First-principles data

compound & space group & system & method & remark & result \\
\hline
MgHg2ZnTe4 & I-42m & - & r2SCAN+rVV10 & - & shear elastic modulus 15 GPa; Young's modulus 41 GPa \\
PdAu & Pm-3m & - & DFT-r2SCAN & - & shear elastic modulus 33.3 GPa; Young's modulus 93.6 GPa; Poisson's ratio σ 0.41; density 15.5 g cm⁻³; bulk modulus B 166 GPa; universal anisotropy factor A_U 16 \\
InTaO4 & F-43m & - & B3LYP & - & calculated electronic band gap 5.9 eV \\
Sc3Co2In4 & P-6 & substitutional Rh on the Co site (6-fold site), 1 out of 6 & r2SCAN+rVV10 & - & substitutional energy -1.5 eV \\
MgRh2Si & Fm-3m & - & r2SCAN+SOC & - & density of states N(E) averaged over approximately E_F ± 0.2 eV 0.303 states/eV per atom; ⟨v_F⟩ 4.811 10⁵ m/s \\
melt-quenched amorphous SiBaOx (Si:Ba = 66:34) & - & - & r2SCAN+rVV10 & a learned potential made the glass & average Z*(Ba) 2.61 e; average Z*(O) -1.77 e; average Z*(Si) 3.12 e \\
ScB9N & R-3m & - & DFT-r2SCAN & - & interband imaginary permittivity ε″ at 3 eV 3.9; interband imaginary permittivity ε″ at 5 eV 7.5 \\
InAl5As3Sb3 & P3m1 & -0.5% biaxial strain in the (11-20) plane & PET-OMAD-S (machine-learned potential) & - & E(ε) − E(0) 0.466 meV/atom; average in-plane normal stress (+ tensile, − compressive) -0.560 GPa \\
InAl7N8 & Cm & substitutional Ni on the In site & r2SCAN with HSE06 band edges & - & emission FWHM at 300 K for hole capture in charge state -1 0.50 eV \\
CuMgPt2O6 & Cmmm & - & DFT-r2SCAN & - & effective mass of holes in the b direction 1.6 m_e; hole effective mass along a 3.2 m_e; effective mass of holes in the c direction 3.9 m_e \\
I-42d CdGeAs2(110) on I-42d AgAlSe2(110) & - & - & DFT-HSE06 & not checked against measurements & valence band offset E_v(film) − E_v(substrate) 1.02 eV; conduction band offset E_c(film) − E_c(substrate) -0.83 eV \\
La6Sb3AsSe2 & C2/m & - & r2SCAN+rVV10 & - & compression modulus 65 GPa \\
tantalum diboride (10-11)/ScNiSb (110) interface & - & - & r2SCAN+rVV10 & this method failed a lab check: work of separation & W_sep 2.28 J m-2 \\
melt-quenched amorphous Ge–As–Te–Se (34 at.% Ge, 26 at.% As, 9 at.% Te and 31 at.% Se) & - & - & r2SCAN+rVV10 & a learned potential made the glass; this method failed its lab check; its conductivities tend to be low & k_AF (T = 300 K) 0.173 W/(m·K); α(300 K) 0.121 mm²/s \\
Tb2Cu(SO4)2(OH)4 & P21/c & - & DFT-r2SCAN & - & formation energy from the elements -2.0 eV atom⁻¹ \\
SrBiO2I & Cmcm & - & rev-vdW-DF2 & - & formation energy from the elements -2.0 eV atom⁻¹ \\